Calculated properties

[r2SCAN+rVV10] Al2Mg3Se6 [R3]: energy above the ground-state hull = 49 meV atom⁻¹, E_coh per atom = 3.87 eV/atom, mass density = 3.48 g/cm³
[Eliashberg theory (on r2SCAN's linear response, with PBEsol's spin-orbit correction)] Ac3Bi2Te [Immm]: Sommerfeld constant from r2SCAN with any spin-orbit coupling correction included = 6.17 mJ/(mol K²), r2SCAN superconducting critical temperature from the anisotropic Eliashberg equations with any spin–orbit coupling (SOC) correction applied = 0.0 K, electron-phonon mass enhancement parameter λ at the r2SCAN level, after any spin-orbit coupling correction = 0.24, isotropic Eliashberg Tc (r2SCAN, SOC-corrected where applicable) = 0.0 K, λep⟨(ħω)²⟩ = 23.3 meV², logarithmic average phonon frequency ω_log in r2SCAN, including any spin-orbit correction = 9.0 meV
[r²SCAN] RuYLiH6 [F-43m], (3 3 1) slab: surface energy γ = 0.97 J/m2
[r2SCAN+rVV10 with HSE06 band edges] Nb6LiCl19 [Pmma], vacancy on the Cl sublattice, site 2f at 0.25 0.5 0.58, in the growth that favours it most (remark: further charges may be stable): midgap formation energy = 1.96 eV
[r2SCAN with HSE06 band edges] olivine-type Mg2SiSe4, interstitial Si, in the growth that favours it most (remark: further charges may be stable): E_f(q = -2, EF = E_VBM) = 7.71 eV
[r²SCAN] Zn2AgLa2 [C2/m]: ωp = 2.43 eV, rms Fermi velocity ⟨v_F²⟩^(1/2) = 2.92 ×10⁵ m/s, ρ0λ product = 26.0 ×10⁻¹⁶ Ω m², plasma frequency along the direction where it is lowest = 2.29 eV, largest principal value of ωp = 2.54 eV, product of bulk resistivity and mean free path (ρ0λ) along the optimal axis = 24.1 ×10⁻¹⁶ Ω m²
[r²SCAN] Ti2Ge [I4/mmm], Pb dopant on a Ge site, 1 in 10: N(E) within ~0.4 eV of EF = 0.941 states/eV per atom
[r²SCAN] Pd2Gd2O5 [P42/m], at 600 K: median MFP of heat-carrying phonons = 25 nm, median vg of heat-carrying phonons = 3.0 km/s, median τph (heat carriers) = 7.8 ps
[r2SCAN+U shifted to the HSE06 gap] FeV2O10P2 [P21/c]: refractive index along the b axis at 589 nm = 1.95, n(589 nm) at 17° from the a axis = 1.95, n(589 nm) at 17° from c = 2.29
[PBEsol+DMFT] IrCoPtAl [P4mm], Ge substituting for Al, 12.5% Ge: max. long-lived d moment (PM state) = 1.628 μB, max. d-shell μ_inst = 1.919 μB
[r²SCAN] GaSbO4 [I41md]: EFG Vzz (Ga) = 2.81 ×10²¹ V/m², (Vxx − Vyy)/Vzz at the Ga site = 0.16, abs(CQ) for Ga = 11.6 MHz, highest NQR transition frequency for Ga = 5.84 MHz, EFG Vzz (Sb) = 6.73 ×10²¹ V/m², (Vxx − Vyy)/Vzz at the Sb site = 0.81
[r²SCAN] Mn2CuGeS4 [I-42m]: average phonon frequency = 186 cm^-1, first-moment Debye temperature = 356 K, max. phononic bandgap width = 27 cm^-1, zero-point vibrational energy = 34.5 meV atom⁻¹, gravimetric heat capacity at constant volume (298 K) = 0.492 kJ/(kg K)
[vdW-DF3-opt1] V8Ti3Zr [P3m1], Hf dopant on a vanadium site (site 1 of 4), 1 in 24: N(E) within ~0.4 eV of EF = 1.726 states/eV per atom
[HISS] ZnCd4O5 [R3m], (11-20) slab, 5.2 Å film: surface electron affinity = 4.08 eV
[r2SCAN+rVV10 with HSE06 band edges] Sn2BeMgAs4 [I-4], Li dopant on a Mg site, in the growth that favours it most (remark: further charges may be stable): E_f(q = 0, EF = E_VBM) = 0.95 eV, E_f(q = -1, EF = E_VBM) = 1.01 eV
[r2SCAN+U] SrCuC2O6 [P-1]: energy above the ground-state hull = 21 meV atom⁻¹, mass density = 3.83 g/cm³
[r2SCAN with HSE06 band edges] W2GaLiO8 [P2/c], Si dopant on a Ga site, in the growth that favours it most (remark: further charges may be stable): E_f(q = +1, EF = E_VBM) = -1.95 eV, E_f(q = 0, EF = E_VBM) = 1.81 eV
[r²SCAN] Al5ZnCu6 [Immm]: shear modulus = 33.9 GPa, elastic modulus (E) = 93.9 GPa, ν = 0.38, mass density = 6.28 g/cm³, bulk modulus B = 135 GPa, A^U = 20
[PBEsol] GaPt5P [P4/mmm], -4.5% uniaxial strain along [110], other dimensions held: minimum optical phonon frequency ω_min at the Γ point (imaginary modes negative) = 66.13 cm^-1
[r2SCAN+U] PuRhMgO6 [P-31c]: first-neighbor distance r(Rh–O) = 2.01 Å, first-neighbor distance r(Pu–O) = 2.03 Å, first-neighbor distance r(Mg–O) = 2.11 Å
[r²SCAN] Ni3Sc2Si [P63/mmc]: EFG Vzz (Sc) = -0.04 ×10²¹ V/m², EFG Vzz (Ni) = -1.50 ×10²¹ V/m², (Vxx − Vyy)/Vzz at the Ni site = 0.56, abs(CQ) for Ni = 5.89 MHz, highest NQR transition frequency for Ni = 3.10 MHz, EFG Vzz (Si) = -0.57 ×10²¹ V/m²
[r2SCAN+rVV10] Fm-3m ThO2(110) on Ia-3 Pr2O3(110): W_sep = 2.67 J/m2, minimum atom–atom distance between film and substrate = 2.30 Å, interfacial dipole energy = 0.454 eV
[perturbation theory (r2SCAN)] Sc3BiS6 [P21/m]: electronic contribution to the dielectric constant as entered in AMSET = 9.3
[r²SCAN] Al2Au2AgLa [P-3m1]: unscreened free-electron (Drude) plasma energy = 5.13 eV, lowest bare plasma energy over all polarisations = 3.18 eV, energy of the lowest-lying plasmon = 11.85 eV, plasmonic quality factor −ε1/ε2 at 633 nm = 0.30, αs (opaque sample) = 37 %, T_vis of a 10 nm film = 31 %
[PET-OMAD-S (machine-learned potential)] Ba4AlInSn2Sb2 [Pm]: mean atomic volume = 35.9 A^3/atom
[r2SCAN+U] HgCrPuO6 [C2/c]: occupation n_5f per Pu atom = 4.7, centre of gravity of the occupied Pu 5f states with respect to the top of the valence band = -2.92 eV, occupation n_2p per O atom = 4.6, centre of gravity of the occupied O 2p states with respect to the top of the valence band = -3.57 eV
[r2SCAN + spin-orbit coupling] gold(I) chloride (AuCl) [I41/amd], p-type conduction: Seebeck coefficient at 600 K and a carrier concentration of 1e+18 cm⁻³ = 543 μV/K, Seebeck coefficient at 600 K and a carrier concentration of 1e+19 cm⁻³ = 347 μV/K, Seebeck coefficient at 600 K and a carrier concentration of 1e+20 cm⁻³ = 172 μV/K, Seebeck coefficient at 600 K and a carrier concentration of 1e+21 cm⁻³ = 69 μV/K
[r²SCAN] CuLaF6 [R-3m]: energy above the ground-state hull = 33 meV atom⁻¹, E_coh per atom = 4.69 eV/atom, mass density = 5.49 g/cm³
[LDA] GeSc2Se4 [R3m]: minimum optical phonon frequency ω_min at the Γ point (imaginary modes negative) = 37.62 cm^-1
[r²SCAN] Co2LaGe [P63/mmc]: magnetisation μ0M = 0.43 T, spin polarisation P(EF) = -53 %
[r²SCAN] BiZr6Sb [Pm-3]: σ_abs/V for a small spherical nanoparticle in water at λ = 400–700 nm = 17 μm²/μm³, σ_abs/V for a small spherical nanoparticle in water at λ = 700–1350 nm = 5.6 μm²/μm³
[r²SCAN] Be8RuMo3 [P3m1]: ρλ along the worst axis = 16.6 ×10⁻¹⁶ Ω m²